First-principles data

| formula | space group | method | result |
|---|---|---|---|
| LaRhAg2 | I4/mmm | DFT (r2SCAN) | EFG tensor eigenvalue V_zz for Ag 4.72 ×10²¹ V/m²; (V_xx − V_yy)/V_zz at the Ag site 0.00 |
| InSn2Te4 | I-42d | r2SCAN+rVV10 | EFG tensor eigenvalue V_zz for Te -23.0 ×10²¹ V/m²; (V_xx − V_yy)/V_zz at the Te site 0.56 |
| Fe2(NH3)10OCl4·8NH3 | P-1 | r2SCAN+U+rVV10 | EFG tensor eigenvalue V_zz for Fe -7.87 ×10²¹ V/m²; (V_xx − V_yy)/V_zz at the Fe site 0.27; EFG tensor eigenvalue V_zz for O 3.36 ×10²¹ V/m²; (V_xx − V_yy)/V_zz at the O site 0.26; unsigned quadrupole coupling constant (QCC) of O 2.08 MHz; O NQR frequency ν_NQR (highest line) 0.617 MHz |
| K2Ta3WO12 | R-3m | DFT (r2SCAN) | EFG tensor eigenvalue V_zz for K 0.18 ×10²¹ V/m²; (V_xx − V_yy)/V_zz at the K site 0.00; unsigned quadrupole coupling constant (QCC) of K 0.263 MHz; K NQR frequency ν_NQR (highest line) 0.131 MHz; EFG tensor eigenvalue V_zz for Ta 6.53 ×10²¹ V/m²; (V_xx − V_yy)/V_zz at the Ta site 0.16 |
| Au4Sn2GeBi | I4/mmm | DFT (r2SCAN) | EFG tensor eigenvalue V_zz for Bi 20.4 ×10²¹ V/m²; (V_xx − V_yy)/V_zz at the Bi site 0.00; unsigned quadrupole coupling constant (QCC) of Bi 208 MHz; Bi NQR frequency ν_NQR (highest line) 34.7 MHz |
| MgMn4O4F6 | P1 | r2SCAN+U | EFG tensor eigenvalue V_zz for Mg 1.38 ×10²¹ V/m²; (V_xx − V_yy)/V_zz at the Mg site 0.26; unsigned quadrupole coupling constant (QCC) of Mg 6.63 MHz; Mg NQR frequency ν_NQR (highest line) 1.96 MHz |
| Hf2Fe3Ru | P6_3/mmc | DFT (r2SCAN) | EFG tensor eigenvalue V_zz for Hf 1.27 ×10²¹ V/m²; (V_xx − V_yy)/V_zz at the Hf site 0.00; unsigned quadrupole coupling constant (QCC) of Hf 104 MHz; Hf NQR frequency ν_NQR (highest line) 22.2 MHz; EFG tensor eigenvalue V_zz for Fe -3.53 ×10²¹ V/m²; (V_xx − V_yy)/V_zz at the Fe site 0.59 |
| C2H3KN4O4 | P21/c | r2SCAN+rVV10 | EFG tensor eigenvalue V_zz for K 1.37 ×10²¹ V/m²; (V_xx − V_yy)/V_zz at the K site 0.64; unsigned quadrupole coupling constant (QCC) of K 2.00 MHz; K NQR frequency ν_NQR (highest line) 1.07 MHz |
| Pd4Cu3As | I4/mmm | DFT (r2SCAN) | EFG tensor eigenvalue V_zz for As 4.42 ×10²¹ V/m²; (V_xx − V_yy)/V_zz at the As site 0.00; unsigned quadrupole coupling constant (QCC) of As 33.2 MHz; As NQR frequency ν_NQR (highest line) 16.6 MHz |
| Ca4PNSe | Cmcm | DFT (r2SCAN) | EFG tensor eigenvalue V_zz for P -2.85 ×10²¹ V/m²; (V_xx − V_yy)/V_zz at the P site 0.13; EFG tensor eigenvalue V_zz for N 2.14 ×10²¹ V/m²; (V_xx − V_yy)/V_zz at the N site 0.05; unsigned quadrupole coupling constant (QCC) of N 1.06 MHz; N NQR frequency ν_NQR (highest line) 0.807 MHz |
| V2Mo3Cr2 | C2/m | DFT (r2SCAN) | EFG tensor eigenvalue V_zz for V 0.56 ×10²¹ V/m²; (V_xx − V_yy)/V_zz at the V site 0.09; unsigned quadrupole coupling constant (QCC) of V 0.706 MHz; V NQR frequency ν_NQR (highest line) 0.151 MHz; EFG tensor eigenvalue V_zz for Cr -1.45 ×10²¹ V/m²; (V_xx − V_yy)/V_zz at the Cr site 0.61 |
| Cu6MgO8 | Fm-3m | DFT (r2SCAN) | EFG tensor eigenvalue V_zz for Cu 2.00 ×10²¹ V/m²; (V_xx − V_yy)/V_zz at the Cu site 0.18; unsigned quadrupole coupling constant (QCC) of Cu 10.6 MHz; Cu NQR frequency ν_NQR (highest line) 5.35 MHz; EFG tensor eigenvalue V_zz for Mg 0.28 ×10²¹ V/m²; (V_xx − V_yy)/V_zz at the Mg site 0.35 |
| spinel ZFO | - | r2SCAN+U | EFG tensor eigenvalue V_zz for Zn -0.059 ×10²¹ V/m²; (V_xx − V_yy)/V_zz at the Zn site 0.00; unsigned quadrupole coupling constant (QCC) of Zn 0.174 MHz; Zn NQR frequency ν_NQR (highest line) 0.052 MHz; EFG tensor eigenvalue V_zz for Fe -1.39 ×10²¹ V/m²; (V_xx − V_yy)/V_zz at the Fe site 0.08 |
| Ba4N2ICl | R-3m | r2SCAN+rVV10 | EFG tensor eigenvalue V_zz for N 0.88 ×10²¹ V/m²; (V_xx − V_yy)/V_zz at the N site 0.00; unsigned quadrupole coupling constant (QCC) of N 0.434 MHz; N NQR frequency ν_NQR (highest line) 0.325 MHz; EFG tensor eigenvalue V_zz for I 14.7 ×10²¹ V/m²; (V_xx − V_yy)/V_zz at the I site 0.00 |
| Sc4W2Ge3C3 | C2/c | DFT (r2SCAN) | EFG tensor eigenvalue V_zz for W 7.45 ×10²¹ V/m²; (V_xx − V_yy)/V_zz at the W site 0.59 |
| BaCaNiF7 | P21/c | r2SCAN+U | EFG tensor eigenvalue V_zz for Ba 8.64 ×10²¹ V/m²; (V_xx − V_yy)/V_zz at the Ba site 0.48; unsigned quadrupole coupling constant (QCC) of Ba 49.3 MHz; Ba NQR frequency ν_NQR (highest line) 25.6 MHz; EFG tensor eigenvalue V_zz for Ca 2.97 ×10²¹ V/m²; (V_xx − V_yy)/V_zz at the Ca site 0.25 |
| Mn2Ru3Al | Cmmm | DFT (r2SCAN) | EFG tensor eigenvalue V_zz for Mn 0.27 ×10²¹ V/m²; (V_xx − V_yy)/V_zz at the Mn site 0.42; unsigned quadrupole coupling constant (QCC) of Mn 2.15 MHz; Mn NQR frequency ν_NQR (highest line) 0.624 MHz; EFG tensor eigenvalue V_zz for Al 0.43 ×10²¹ V/m²; (V_xx − V_yy)/V_zz at the Al site 0.23 |
| ScAu6In | C2/m | DFT (r2SCAN) | EFG tensor eigenvalue V_zz for Sc -1.06 ×10²¹ V/m²; (V_xx − V_yy)/V_zz at the Sc site 0.79; unsigned quadrupole coupling constant (QCC) of Sc 5.63 MHz; Sc NQR frequency ν_NQR (highest line) 1.13 MHz; EFG tensor eigenvalue V_zz for In -4.48 ×10²¹ V/m²; (V_xx − V_yy)/V_zz at the In site 0.96 |
| NaPmCr2O8 | I-4m2 | DFT (r2SCAN) | EFG tensor eigenvalue V_zz for Na 0.45 ×10²¹ V/m²; (V_xx − V_yy)/V_zz at the Na site 0.00; unsigned quadrupole coupling constant (QCC) of Na 1.14 MHz; Na NQR frequency ν_NQR (highest line) 0.569 MHz |
| TiAgAu2 | P4/mmm | DFT (r2SCAN) | EFG tensor eigenvalue V_zz for Ti 2.06 ×10²¹ V/m²; (V_xx − V_yy)/V_zz at the Ti site 0.00; unsigned quadrupole coupling constant (QCC) of Ti 12.3 MHz; Ti NQR frequency ν_NQR (highest line) 2.63 MHz; EFG tensor eigenvalue V_zz for Ag 0.92 ×10²¹ V/m²; (V_xx − V_yy)/V_zz at the Ag site 0.00 |
| SnGeS4 | C2/m | r2SCAN+rVV10 | EFG tensor eigenvalue V_zz for Sn 0.97 ×10²¹ V/m²; (V_xx − V_yy)/V_zz at the Sn site 0.84; EFG tensor eigenvalue V_zz for Ge -1.19 ×10²¹ V/m²; (V_xx − V_yy)/V_zz at the Ge site 0.27; unsigned quadrupole coupling constant (QCC) of Ge 5.62 MHz; Ge NQR frequency ν_NQR (highest line) 0.932 MHz |
| conichalcite (calcium copper arsenate hydroxide) | - | r2SCAN+U | EFG tensor eigenvalue V_zz for Ca -1.84 ×10²¹ V/m²; (V_xx − V_yy)/V_zz at the Ca site 0.59; unsigned quadrupole coupling constant (QCC) of Ca 1.81 MHz; Ca NQR frequency ν_NQR (highest line) 0.374 MHz; EFG tensor eigenvalue V_zz for Cu -15.4 ×10²¹ V/m²; (V_xx − V_yy)/V_zz at the Cu site 0.94 |
| Zr2Ru5AlSi2 | P4/mbm | DFT (r2SCAN) | EFG tensor eigenvalue V_zz for Zr -5.54 ×10²¹ V/m²; (V_xx − V_yy)/V_zz at the Zr site 0.01; unsigned quadrupole coupling constant (QCC) of Zr 23.6 MHz; Zr NQR frequency ν_NQR (highest line) 7.07 MHz; EFG tensor eigenvalue V_zz for Al 0.96 ×10²¹ V/m²; (V_xx − V_yy)/V_zz at the Al site 0.00 |
| Ba6Sc2W3O18 | R-3m | DFT (r2SCAN) | EFG tensor eigenvalue V_zz for Sc 0.87 ×10²¹ V/m²; (V_xx − V_yy)/V_zz at the Sc site 0.00; unsigned quadrupole coupling constant (QCC) of Sc 4.63 MHz; Sc NQR frequency ν_NQR (highest line) 0.991 MHz |